Computed values

compound  space group  theory  range-separation parameter [Å⁻¹]
Ag4HgGe2S7  Cc  a fit to the RPA's screening (on r2SCAN's bands)  1.24
cristobalite-type BAsO4  -  a fit to the RPA's screening (on r2SCAN's bands)  1.41
wurtzite MgSe  -  a fit to the RPA's screening (on r2SCAN's bands)  1.14
GaAlO3  Cc  a fit to the RPA's screening (on r2SCAN's bands)  1.33
trigonal Pb2CdS3  P-3m1, #164  a fit to the RPA's screening (on r2SCAN's bands)  1.23
orthorhombic BaLu2Hf4S12  Cmcm, #63  a fit to the RPA's screening (on r2SCAN's bands)  1.25